DFT results

At the r2SCAN+rVV10 level, Cl$_4$Cs$_6$F$_{30}$OReTa$_5$ [P1] shows a unit cell volume of 901.5 Å³ and a number of atoms in the cell of 47.
According to r²SCAN, alpha-Mg$_3$Sb$_2$ has a unit cell volume of 130.9 Å³ and a number of atoms in the cell of 5.
According to PBEsol, TiSiN2O [Cc] has a unit cell volume (Z = 4) of 283.7 Å³.
At the GFN1-xTB (tight binding) level, NbIr$_8$ intermetallic [I4/mmm] shows a unit cell volume (Z = 2) of 272.2 Å³ and a volume per atom of 15.12 Å³.